| Crystal | Theory | Remark | Electron barrier [eV] | Hole barrier [eV] |
|---|---|---|---|---|
| Fm-3m Ir(110) on Pmc21 AlInN2(100) [wurtzite (11-20)] | r²SCAN+rVV10 with HSE06 band edges | this method failed a lab check: a barrier's change between two metals on one substrate | 0.569 | 1.95 |